First-principles data

oP10-chromium tetraboride | DFT-PBE | unit cell volume 73.50 Å³ | number of formula units Z 2
LuCrO3 in R-3c | DFT-PBE | unit cell volume (hexagonal axes) 322.5 Å³ | number of atoms in the cell 30
intermetallic La2MnRh2 in No. 71 | DFT-PBEsol | cell volume V 210.3 Å³ | number of atoms in the cell 10
Ge2SnSiO8 in No. 71 | DFT-PBEsol | unit cell volume 234.4 Å³ | number of atoms in the cell 24 | volume per atom 9.766 Å³
calcium indium arsenide CaInAs in No. 194 | DFT-PBE | unit cell volume 156.9 Å³ | number of formula units Z 2
cadmium zinc oxide CdZn2O3 in No. 156 | DFT-PBEsol | cell volume V 79.08 Å³ | number of atoms in the cell 6
lead titanium oxide Pb15TiO17 in No. 25 | DFT-r2SCAN | unit cell volume 648.4 Å³ | number of formula units Z 1
potassium yttrium sulfide KYS2 in No. 166 | DFT-r2SCAN | volume of the unit cell (hexagonal axes) 310.3 Å³ | number of formula units Z 3
BaHOAt in C2/m | r2SCAN+D3(BJ) | conventional cell volume 454.0 Å³ | number of formula units Z 4
AgCu2I4 in P-42m | MACE-MPA-0 (machine-learned potential) | unit cell volume (Z = 1) 235.7 Å³
calcium yttrium lutetium oxide Ca2Y3LuO8 in No. 8 | DFT-PBEsol | unit cell volume 383.3 Å³ | number of formula units Z 2
zirconium tin selenide ZrSnSe4 in No. 36 | r2SCAN+D3(BJ) | unit cell volume (Z = 4) 636.1 Å³
sodium lead lanthanum chloride NaPbLaCl6 in No. 143 | r2SCAN+rVV10 | unit cell volume 218.6 Å³ | number of formula units Z 1 | volume per atom 24.29 Å³
ZrSiS (zirconium silicon sulfide) in No. 129 | AM05 | unit-cell volume 99.66 Å³ | number of formula units Z 2
Sc2S3 (scandium sesquisulfide) in No. 70 | DFT-PBEsol | conventional cell volume (Z = 16) 1645 Å³
alpha-rhombohedral boron | PET-OMat-S (machine-learned potential) | unit cell volume (hexagonal axes) 260.2 Å³ | number of atoms in the cell 36
tungsten molybdenum oxide WMoO6 in No. 6 | rVV10 | unit-cell volume 102.9 Å³ | number of formula units Z 1
sodium thallium sulfide NaTlS2 in No. 166 | DFT-PBEsol | unit cell volume (hexagonal axes) 262.7 Å³ | number of atoms in the cell 12 | volume per atom 21.89 Å³
Zn2STe in R3m | Stillinger-Weber (force field) | unit-cell volume (hexagonal axes) 291.4 Å³ | number of atoms in the cell 12 | volume per atom 24.28 Å³
intermetallic NbMoRuCo in No. 216 | DFT-r2SCAN (remark: doubtful) | unit cell volume 236.3 Å³ | number of formula units Z 4
SrCaNI in No. 186 | DFT-r2SCAN | cell volume V 199.5 Å³ | number of atoms in the cell 8
CSi2 in No. 44 | DFT-PBE | volume of the conventional unit cell 157.6 Å³ | number of formula units Z 4
PdNiGeSi in No. 31 | DFT (LDA) | unit-cell volume (8 atoms) 109.0 Å³ | volume per atom 13.62 Å³
wurtzite cuprous chloride in No. 186 | DFT-r2SCAN | unit cell volume (Z = 2) 76.88 Å³ | volume per atom 19.22 Å³
Ta2O5 (tantala) in No. 25 | DFT-r2SCAN | cell volume V 174.5 Å³ | number of formula units Z 2
HfNi4P2 in P42/mnm | DFT-PBEsol | volume of the conventional unit cell (14 atoms) 164.9 Å³
BaMg3SnN4 in Cm | DFT-PBEsol | cell volume 261.9 Å³ | number of formula units Z 2
LuIr4Au in F-43m | DFT-r2SCAN | volume of the unit cell 403.4 Å³ | number of atoms in the cell 24
In2Ga3PAs4 in No. 44 | DFT-PBEsol | unit cell volume 483.9 Å³ | number of formula units Z 2
NiAs-type PtSb in P63/mmc | DFT-PBE | cell volume V (Z = 2) 85.92 Å³
β-lead(IV) oxide | DFT-PBEsol | cell volume V 85.29 Å³ | number of atoms in the cell 6
Ba2SrPbS4 in P2/m | DFT-PBEsol | cell volume (Z = 1) 230.9 Å³